Crystal	Space group	Functional	N(E) within ~0.2 eV of E_F [states/eV per atom]	Largest on-site spin moment [μ_B]	Maximum absolute local orbital moment [μ_B]
OsMn2Al3	P4/mmm	PBEsol+SOC	0.838	2.041	0.040